Calculated properties

rev-vdW-DF2 run on Pb5S2I6 [C2/m, #12] finished: hole mass (harmonic mean over directions) = 0.805 m_e
r2SCAN+rVV10 run on Pt(111) on MgTiO3(10−14) (ilmenite structure) (remark: this method failed a lab check: a work of adhesion's change between two substrates) finished: work of separation = 1.04 J/m², work of adhesion (at most twice the metal's surface energy) = 1.04 J/m², contact angle = 120 degrees
r2SCAN+rVV10 run on amorphous Ge20Sb12Se68 (remark: a learned potential made the glass) finished: mean Born charge (Ge) = 2.43 e, mean Born charge (Sb) = 2.73 e, mean Born charge (Se) = -1.20 e
r2SCAN meta-GGA run on Y2Ni2GeSi [P-6m2] finished: net magnetic moment = 0.08 μB per atom
r2SCAN meta-GGA run on Rb2CdF2Cl2 [I4/mmm, #139], at 6 GPa finished: change in volume = -12.72 %
r2SCAN meta-GGA run on Mg2Pd8As [P4/mmm, #123] finished: reflectance (450 nm) = 56 %, reflectance (550 nm) = 60 %, reflectance (633 nm) = 62 %, reflectance (650 nm) = 62 %
r2SCAN+rVV10 run on PtSn5Se4 [I4/mmm, #139] finished: width of hyperbolic range = 0.00 eV, mean interband ε2 from 800 to 2500 nm = 33
LDA (VWN) run on LuNi2 [Fd-3m, #227], on the lattice of ScNi2 finished: net magnetic moment = 0.00 μB per atom
r2SCAN meta-GGA run on TiRhIrGa [F-43m, #216] finished: wavelength (dip in reflectance) = 460 nm, reflectance (dip in reflectance) = 42 %
r2SCAN + SOC run on Cd(OH)Cl [P63mc], holes finished: Seebeck coefficient at 900 K (doping 1e+18 per cm³) = 868 μV/K, Seebeck coefficient at 900 K (doping 1e+19 per cm³) = 670 μV/K, Seebeck coefficient at 900 K (doping 1e+20 per cm³) = 471 μV/K, Seebeck coefficient at 900 K (doping 1e+21 per cm³) = 273 μV/K
DFT-LDA run on In4As2NP [Cm, #8] finished: calculated band gap = 0.00 eV
rev-vdW-DF2 run on Co2Al3 [I4/mmm, #139] finished: density of states within about 0.2 eV of the Fermi level = 0.431 states/eV per atom, spin polarisation near the Fermi level = 4.27 %, largest spin moment on one atom = 0.563 μB
r2SCAN meta-GGA run on Li2PdCuH6 [Fm-3m, #225], spin-orbit: if heavy finished: logarithmic mean energy of the phonons that couple in r2SCAN, with any correction for spin-orbit coupling = 56.4 meV, London penetration depth without defects in r2SCAN, with any correction for spin-orbit coupling = 44 nm, coherence length without defects in r2SCAN, with any correction for spin-orbit coupling = 27 nm, spread of the superconducting gap over the Fermi surface in r2SCAN, with any correction for spin-orbit coupling = 23 %, product of λ and the phonons' mean square energy in r2SCAN, with any correction for spin-orbit coupling = 7809 meV²
r2SCAN+rVV10 shifted to the HSE06 gap run on C26H10F2N4Se2 [P-1, #2] finished: refractive index at long wavelengths = 2.43, electronic permittivity = 5.92, birefringence at long wavelengths = 1.000, birefringence at 589 nm = 1.036, onset of direct absorption at 1 per μm = 0.88 eV, calculated onset above band gap = 0.07 eV
HSE06 hybrid DFT run on Mn6GaGe [P4/mmm, #123], +2% biaxial strain in the (100) plane, other dimensions held finished: net magnetic moment = 1.03 μB per atom
r2SCAN meta-GGA run on Cu2InAlS4(001) surface [I-42m, #121], terminated by a half-occupied layer of Cu over 2 S, from the bulk band edges finished: surface electron affinity = 4.00 eV